Calculations on MoRe on amorphous HfO2 with r2SCAN (remark: a learned potential made the glass; this method failed a lab check: effective work function on HfO₂) yield an effective work function of the metal on the dielectric of 3.90 eV.
Calculations on C8H20AgBiI5N in P-1, no. 2 with r²SCAN+rVV10 yield an E_above_hull of 53 meV atom⁻¹, a crystal binding energy relative to isolated atoms of 3.75 eV atom⁻¹, a ρ of 3.57 g cm⁻³ and a SOC-corrected formation energy of -0.235 eV atom⁻¹.
Calculations on BaIn2Te4 in I422, no. 97 with DSH yield a calculated energy gap of 1.89 eV.
Calculations on Fe56B24Ti20 glass with r2SCAN (remark: a learned potential made the glass) yield a harmonic vibrational heat capacity per unit mass at 500 K of 0.537 J/(g K) and a harmonic vibrational heat capacity per unit mass at 600 K of 0.547 J/(g K).
With r²SCAN+rVV10, we obtain for C5H8N6OS2 in P-1, no. 2 a 2p orbital population per C atom (occupied states) of 2.3, a centroid of the occupied C 2p PDOS (E_VBM = 0) of -6.22 eV, a 1s orbital population per H atom (occupied states) of 0.5, a centroid of the occupied H 1s PDOS (E_VBM = 0) of -6.99 eV, a 2p orbital population per O atom (occupied states) of 4.7 and a centroid of the occupied O 2p PDOS (E_VBM = 0) of -4.02 eV.
Calculations on BaBiO6Sb in P-31c, no. 163 with r2SCAN yield a square root of the c-axis mean-square displacement (MSD) of Ba at 298 K of 0.083 Å, an rms thermal displacement of Ba atoms normal to the c axis at 298 K of 0.108 Å, a square root of the c-axis mean-square displacement (MSD) of Bi at 298 K of 0.091 Å, an rms thermal displacement of Bi atoms normal to the c axis at 298 K of 0.070 Å, a square root of the c-axis mean-square displacement (MSD) of Sb at 298 K of 0.090 Å and an rms thermal displacement of Sb atoms normal to the c axis at 298 K of 0.070 Å.
With r²SCAN+rVV10, we obtain for Ba2PSb2Sc2 in I4/mmm, no. 139 a 5p orbital population per Ba atom (occupied states) of 6.0, a barium 5p band centre (filled states only, Fermi level at zero) of -14.58 eV, a 3d orbital population per Sc atom (occupied states) of 1.8, a scandium 3d band centre (filled states only, Fermi level at zero) of -2.80 eV, a 5s orbital population per Sb atom (occupied states) of 1.7 and an antimony 5s band centre (filled states only, Fermi level at zero) of -9.51 eV.
With r²SCAN+rVV10, we obtain for amorphous As25S75 (remark: a learned potential made the glass; this method failed its lab check; its conductivities tend to be low) an AF thermal conductivity at 300 K of 0.153 W/mK and a thermal diffusivity α at 300 K of 0.113 mm²/s.
With r²SCAN+rVV10, we obtain for Cs3Sb2Br9 in P-3m1 an E_above_hull of 0.0 meV atom⁻¹, a crystal binding energy relative to isolated atoms of 2.87 eV atom⁻¹, a ρ of 4.41 g cm⁻³ and a SOC-corrected formation energy of -1.342 eV atom⁻¹.
Calculations on Mn2SiTa in Fm-3m, no. 225 with r2SCAN yield a volume dependence of the magnetic moment, ∂ln m/∂ln V of 1.38 and a bulk modulus B of 257 GPa.
With r²SCAN with spin–orbit coupling, we obtain for holes in RhAsSe in P213 (remark: The undoped crystal's own electrons and holes change the coefficient by 10 μV/K or more up to 10¹⁸ per cm³ at 900 K, and the second set's often at heavier doping and lower temperature too. Those values hang on the gap, and on giving electrons and holes the same relaxation time. r2SCAN usually makes a gap too narrow. HSE06 gives these bands a gap of 1.47 eV) a thermoelectric power at 300 K and a carrier density of 1e+18 cm⁻³ of 589 μV K⁻¹, a thermoelectric power at 300 K and a carrier density of 1e+19 cm⁻³ of 392 μV K⁻¹, a thermoelectric power at 300 K and a carrier density of 1e+20 cm⁻³ of 204 μV K⁻¹ and a thermoelectric power at 300 K and a carrier density of 1e+21 cm⁻³ of 61 μV K⁻¹.
Calculations on HfO24Y15 in C2, no. 5 with HSE06 yield a calculated energy gap for one spin direction of 5.63 eV.
Calculations on Mg6NO14W3 in Cm, no. 8 (dopants close together) with vdW-DF2 yield a calculated energy gap between occupied and unoccupied states of 1.023 eV.
With r2SCAN, we obtain for Li2Se3Zr in C2/m, no. 12 a single-crystal elastic constant C44 of 21.3 GPa, a single-crystal elastic constant C55 of 22.0 GPa, a single-crystal elastic constant C66 of 32.5 GPa, a single-crystal elastic constant C15 of 1.4 GPa, a single-crystal elastic constant C25 of -0.7 GPa and a single-crystal elastic constant C35 of -0.4 GPa.
With r2SCAN, we obtain for Ag6BaP2 in P4/mmm, no. 123 a 450 nm reflectance of 44 %, a 550 nm reflectance of 43 %, a 633 nm reflectance of 41 % and a 650 nm reflectance of 42 %.
With r²SCAN+rVV10, we obtain for chalcopyrite BeP2Si a ρ of 2.48 g cm⁻³, a decomposition energy (negative if stable) of -153 meV atom⁻¹ and a crystal binding energy relative to isolated atoms of 4.40 eV atom⁻¹.